Crystal; Symmetry; Theory; E_form [eV atom⁻¹]
K2Au2Se3; C2/c; r2SCAN+rVV10; -0.68
Pt2O2(SeO3); Cmcm; r2SCAN+rVV10; -0.61